1. trigonal Mn-Ni-Ga compound MnNi2Ga2 (space group P-3m1): r2SCAN meta-GGA magnetic moment 3.99 μB/formula unit